At the HSE06 level, the (010) surface of F₆LiV [No. 12] (10.8 Å film) shows an average nearest-neighbor distance of 1.780 angstrom, a film thickness (nucleus to nucleus) of 10.78 angstrom and a minimum nearest-neighbour distance of 1.714 angstrom.
At the r2SCAN level, Mo₆TiW₄Zr [No. 12] (on the lattice of ZrTiV4Mo6) shows an average nearest-neighbor distance of 2.649 angstrom and an average distance from the W site to its 14 nearest neighbors of 2.878 angstrom.